Simulation summary

[DFT-r2SCAN] tetragonal intermetallic ZrMnIr2 [#123]: magnetic moment per formula unit = 0.00 μB
[r2SCAN+rVV10] orthorhombic Cl1 Cs3 Ge2 Pt2 [#63]: magnetic moment per formula unit = 0.00 μB
[r2SCAN+U] monoclinic strontium iron ruthenium oxide (Sr2FeRuO6) [#12]: magnetic moment per formula unit = 0.00 μB
[DFT-PBEsol] Sr2CaIrO6 [P21/c] (remark: not the ground state): magnetic moment per formula unit = 2.80 μB
[DFT-r2SCAN] TiGeSi4O12 [I-4]: magnetic moment per formula unit = 0.00 μB
[DFT-PBEsol] CoIr3Ge2Si2 [P4mm] (remark: another spin order may be lower): magnetic moment per formula unit = 0.78 μB
[DFT-r2SCAN] monoclinic intermetallic La2Ir2Sn [#15]: magnetic moment per formula unit = 0.00 μB
[PBE+D2] trigonal calcium manganese telluride (CaMn2Te3) [#164] (remark: not the ground state): magnetic moment per formula unit = 9.6 μB
[DFT-r2SCAN] cubic intermetallic PdHgCd2 [#225]: magnetic moment per formula unit = 0.00 μB
[DFT-PBEsol] tetragonal lanthanum copper cobalt germanide (LaCuCoGe2) [#119]: magnetic moment per formula unit = 0.97 μB
[DFT-r2SCAN] orthorhombic intermetallic EuIn2 [#74]: magnetic moment per formula unit = 7.20 μB
[DFT-r2SCAN] orthorhombic calcium titanium vanadium nitride (Ca6Ti5VN12) [#25]: magnetic moment per formula unit = 0.00 μB
[DFT-r2SCAN] cubic lanthanum manganese arsenide (LaMn4As12) [#204]: magnetic moment per formula unit = 0.00 μB
[r2SCAN+rVV10] monoclinic C16H6CoN10 [#14]: magnetic moment per formula unit = 0.00 μB
[DFT-PBEsol] LaCuSnSb [P4/nmm]: magnetic moment per formula unit = 0.00 μB
[MS-B86bl] DyPd2Sn [Fm-3m] (remark: other calculations of this phase find no net moment): magnetic moment per formula unit = 4.84 μB
[vdW-DF-C09] NiFe [C2/m]: magnetic moment per formula unit = 3.17 μB
[DFT-PBEsol] MgIn2Te4 [P-42m]: magnetic moment per formula unit = 0.00 μB
[HSE12s] cubic calcium nickel oxide (CaNiO3) [#221] (remark: doubtful): magnetic moment per formula unit = 0.00 μB
[MGGAC] tetragonal magnesium cobalt iron boride (MgCoFe2B) [#123] (remark: another spin order may be lower): magnetic moment per formula unit = 6.23 μB
[DFT-r2SCAN] monoclinic potassium tin selenide (K2Sn2Se5) [#15]: magnetic moment per formula unit = 0.00 μB
[MVS] Ta2MoPd9 [P4/mmm] (remark: another spin order may be lower): magnetic moment per formula unit = 4.20 μB
[DFT-PBE] L12 Pt3Fe [Pm-3m] (remark: not the ground state): magnetic moment per formula unit = 4.38 μB
[r2SCAN+U] orthorhombic cobalt iron oxide (CoFe5O8) [#17]: magnetic moment per formula unit = 7.0 μB